Compound & Symmetry & Functional & Total magnetic moment [μB/formula unit] \\
\hline
CdBeSe2 & Pna21 & r²SCAN+rVV10 & 0.00 \\